{"formula": "AgAsSe2", "sg": "R-3m", "xc": "PBEsol", "unit cell volume (hexagonal axes) [Å³]": 246.9, "number of atoms in the cell": 12, "volume per atom [Å³]": 20.58}
{"formula": "monoclinic Sr6S5Te", "sg": "C2/m", "xc": "HSE06", "conventional cell volume [Å³]": 698.6, "number of formula units Z": 2}
{"formula": "rhombohedral Li3CaMnN3", "sg": "R-3", "xc": "r2SCAN", "unit-cell volume (hexagonal axes) [Å³]": 517.9, "number of atoms in the cell": 48, "volume per atom [Å³]": 10.79}
{"formula": "tetragonal PdNi3", "sg": "I4/mmm", "xc": "r2SCAN", "cell volume V [Å³]": 187.8, "number of formula units Z": 4}
{"formula": "orthorhombic AcBr2I", "sg": "Cmcm", "xc": "OFR2", "volume of the unit cell (16 atoms) [Å³]": 529.1, "volume per atom [Å³]": 33.07}
{"formula": "InTe", "sg": "P-6m2", "xc": "optB88-vdW", "unit cell volume (Z = 4) [Å³]": 301.7}
{"formula": "Cu3In", "sg": "I4/mmm", "xc": "PET-OMAD-S (machine-learned potential)", "cell volume [Å³]": 109.0, "number of formula units Z": 2}
{"formula": "Ta2VRu5B2", "sg": "P4/mbm", "xc": "r2SCAN", "unit-cell volume [Å³]": 253.8, "number of atoms in the cell": 20}
{"formula": "monoclinic ZnAs2", "xc": "revPBE+D3", "conventional cell volume (Z = 8) [Å³]": 544.1, "volume per atom [Å³]": 22.67}
{"formula": "Sr2Au2SbP", "sg": "P-6m2", "xc": "r²SCAN+rVV10", "unit cell volume [Å³]": 152.2, "number of atoms in the cell": 6, "volume per atom [Å³]": 25.37}
{"formula": "tetragonal LaPdGe2Si", "sg": "I4mm", "xc": "HSE06", "unit-cell volume [Å³]": 194.2, "number of atoms in the cell": 10, "volume per atom [Å³]": 19.42}
{"formula": "CsBiTeO6", "sg": "P312", "xc": "r2SCAN", "volume of the unit cell [Å³]": 173.6, "number of atoms in the cell": 9}